First-principles data

Formula; Space group; Theory; Two-signed Seebeck coefficient at 300 K [μV/K]
thallium monotelluride; No. 160; Boltzmann transport in two models of scattering (r²SCAN's bands fitted to HSE06's, with spin-orbit coupling); 0.0